## RhCu (#38)
DFT-HSE06 results
DOS near E<sub>F</sub> (about ±0.2 eV): 0.734 states/eV per atom

## Cd<sub>4</sub>S<sub>3</sub>Te (#65)
DFT-PBEsol results
B<sub>0</sub>: 74 GPa

## Ca<sub>2</sub>SF<sub>2</sub> (#164), partner: Ag(111)
DFT-r2SCAN results
r2SCAN work of adhesion to Ag(111): 0.18 J/m2
W<sub>ad</sub>/W<sub>coh</sub> with Ag(111) (r2SCAN): 0.10
interfacial energy with Ag(111) (r2SCAN): 1.25 J/m2

## CaNi3ZnAl (P2/m)
DFT-r2SCAN results
second-order elastic constant C<sub>11</sub>: 189 GPa
second-order elastic constant C<sub>12</sub>: 89.4 GPa
second-order elastic constant C<sub>13</sub>: 60.3 GPa
second-order elastic constant C<sub>22</sub>: 224 GPa
second-order elastic constant C<sub>23</sub>: 74.2 GPa
second-order elastic constant C<sub>33</sub>: 168 GPa